Computed values

Q: What does r2SCAN+rVV10 give for triclinic MgO6H12I8 in P-1, triclinic?
A: The O 2p PDOS per atom integrated over occupied states is 5.1, the O 2p-band center vs. VBM (occupied states) is -5.50 eV, the H 1s PDOS per atom integrated over occupied states is 0.4, the H 1s-band center vs. VBM (occupied states) is -8.30 eV, the I 5p PDOS per atom integrated over occupied states is 5.1 and the I 5p-band center vs. VBM (occupied states) is -1.61 eV.

Q: What does r2SCAN+rVV10 give for monoclinic YLiCsI5 in C2/c, monoclinic?
A: The Cs 5p PDOS per atom integrated over occupied states is 6.0, the Cs 5p-band center vs. VBM (occupied states) is -7.01 eV, the Y 4d PDOS per atom integrated over occupied states is 1.7, the I 5p PDOS per atom integrated over occupied states is 5.5 and the I 5p-band center vs. VBM (occupied states) is -1.08 eV.

Q: What does DFT-r2SCAN give for monoclinic CuSbS2 (copper antimony disulfide) in Cc, monoclinic?
A: The Cu 3d PDOS per atom integrated over occupied states is 9.7, the Cu 3d-band center vs. VBM (occupied states) is -1.80 eV, the Sb 5s PDOS per atom integrated over occupied states is 1.8, the Sb 5s-band center vs. VBM (occupied states) is -8.97 eV, the Sb 5p PDOS per atom integrated over occupied states is 2.5 and the S 3p PDOS per atom integrated over occupied states is 4.7.

Task: estimate the DFT-r2SCAN result for orthorhombic V3AsN in Cmcm, orthorhombic.
Answer: N 2p PDOS per atom integrated over occupied states 4.1 and occupied N 2p band centre relative to E_F -6.16 eV

Q: What does r2SCAN+U give for cubic PuBiCs2O6 in Fm-3m, cubic?
A: The Pu 6d PDOS per atom integrated over occupied states is 1.7, the Pu 6d-band center vs. VBM (occupied states) is -3.29 eV, the Pu 5f PDOS per atom integrated over occupied states is 4.7, the Pu 5f-band center vs. VBM (occupied states) is -2.01 eV, the O 2p PDOS per atom integrated over occupied states is 4.7 and the O 2p-band center vs. VBM (occupied states) is -1.92 eV.

Q: What does r2SCAN+rVV10 give for Cs3KBr4 in Cmmm?
A: The Cs 5p PDOS per atom integrated over occupied states is 6.0, the Cs 5p-band center vs. VBM (occupied states) is -6.26 eV, the K 3p PDOS per atom integrated over occupied states is 6.0, the K 3p-band center vs. VBM (occupied states) is -11.67 eV, the Br 4p PDOS per atom integrated over occupied states is 5.8 and the Br 4p-band center vs. VBM (occupied states) is -0.36 eV.

Q: What does r2SCAN+U give for tetragonal VFeMg14O16 in P4/mmm, tetragonal?
A: The Fe 3d PDOS per atom integrated over occupied states is 6.2, the Fe 3d-band center vs. VBM (occupied states) is -4.53 eV, the V 3d PDOS per atom integrated over occupied states is 3.6, the V 3d-band center vs. VBM (occupied states) is -1.09 eV, the O 2p PDOS per atom integrated over occupied states is 5.5 and the O 2p-band center vs. VBM (occupied states) is -5.01 eV.

Task: estimate the r2SCAN+rVV10 result for β-silver iodate.
Answer: Ag 4d PDOS per atom integrated over occupied states 9.9, Ag 4d-band center vs. VBM (occupied states) -1.60 eV, I 5p PDOS per atom integrated over occupied states 2.2, I 5p-band center vs. VBM (occupied states) -5.89 eV, O 2p PDOS per atom integrated over occupied states 4.9 and O 2p-band center vs. VBM (occupied states) -3.40 eV

Q: What does r2SCAN+rVV10 give for monoclinic C14H12CdN4OS2 in C2/c, monoclinic?
A: The N 2p PDOS per atom integrated over occupied states is 3.9, the N 2p-band center vs. VBM (occupied states) is -5.05 eV, the H 1s PDOS per atom integrated over occupied states is 0.6, the H 1s-band center vs. VBM (occupied states) is -6.69 eV, the S 3p PDOS per atom integrated over occupied states is 4.4 and the S 3p-band center vs. VBM (occupied states) is -2.60 eV.

Task: estimate the r2SCAN+U result for orthorhombic Ce2Na2Br7 in Imm2, orthorhombic.
Answer: Ce 5d PDOS per atom integrated over occupied states 1.6, Ce 4f PDOS per atom integrated over occupied states 1.3, Ce 4f-band center vs. VBM (occupied states) -1.18 eV, Br 4p PDOS per atom integrated over occupied states 5.5 and Br 4p-band center vs. VBM (occupied states) -4.50 eV

Q: What does DFT-r2SCAN give for tetragonal Ga2PtLaSi in I4mm, tetragonal?
A: The Ga 4s PDOS per atom integrated over occupied states is 1.1, the occupied Ga 4s band centre relative to E_F is -6.56 eV, the Ga 4p PDOS per atom integrated over occupied states is 2.0, the occupied Ga 4p band centre relative to E_F is -3.56 eV, the Si 3p PDOS per atom integrated over occupied states is 2.7 and the occupied Si 3p band centre relative to E_F is -3.32 eV.

Q: What does DFT-r2SCAN give for tetragonal Rh2ScSi in I4/mmm, tetragonal?
A: The Sc 3d PDOS per atom integrated over occupied states is 1.9, the occupied Sc 3d band centre relative to E_F is -3.24 eV, the Rh 4d PDOS per atom integrated over occupied states is 8.4, the occupied Rh 4d band centre relative to E_F is -3.26 eV, the Si 3p PDOS per atom integrated over occupied states is 2.9 and the occupied Si 3p band centre relative to E_F is -4.47 eV.

Task: estimate the DFT-r2SCAN result for monoclinic KGdW2O8 (potassium gadolinium tungstate) in C2/c, monoclinic.
Answer: W 5d PDOS per atom integrated over occupied states 3.1, W 5d-band center vs. VBM (occupied states) -3.98 eV, O 2p PDOS per atom integrated over occupied states 4.8 and O 2p-band center vs. VBM (occupied states) -2.23 eV

Q: What does r2SCAN+U give for orthorhombic BiCrSe3O9 in P212121, orthorhombic?
A: The Se 4p PDOS per atom integrated over occupied states is 2.1, the Se 4p-band center vs. VBM (occupied states) is -5.35 eV, the O 2p PDOS per atom integrated over occupied states is 4.9 and the O 2p-band center vs. VBM (occupied states) is -3.33 eV.

Q: What does DFT-r2SCAN give for Cs3TlV2O8 in P-3m1?
A: The Cs 5p PDOS per atom integrated over occupied states is 5.9, the Cs 5p-band center vs. VBM (occupied states) is -6.26 eV, the Tl 6s PDOS per atom integrated over occupied states is 0.7, the Tl 6s-band center vs. VBM (occupied states) is -5.47 eV, the Tl 6p PDOS per atom integrated over occupied states is 0.7 and the Tl 6p-band center vs. VBM (occupied states) is -3.39 eV.

Task: estimate the DFT-r2SCAN result for Rh3Ga16 in Ccce.
Answer: Rh 4d PDOS per atom integrated over occupied states 8.3, occupied Rh 4d band centre relative to E_F -3.39 eV, Ga 4s PDOS per atom integrated over occupied states 1.1, occupied Ga 4s band centre relative to E_F -6.46 eV, Ga 4p PDOS per atom integrated over occupied states 1.9 and occupied Ga 4p band centre relative to E_F -4.22 eV